According to DFT (r2SCAN), Zn3CaGe2 in #12 has an imaginary part of the interband dielectric function at 3 eV of 25 and an imaginary part of the interband dielectric function at 5 eV of 6.9.
According to DFT (r2SCAN), PdIr2Y5 in #140 has a ⟨V_Bader⟩(Y) of 18.1 Å^3, a ⟨V_Bader⟩(Ir) of 32.2 Å^3 and a ⟨V_Bader⟩(Pd) of 38.7 Å^3.